Compound & Symmetry & Case & Method & Longest center-to-vertex distance in the Co coordination polyhedron [angstrom] & Volumetric strain [%] \\
\hline
LuCoGaO4 & Cm & at 12 GPa & r2SCAN meta-GGA & 2.274 & -5.874 \\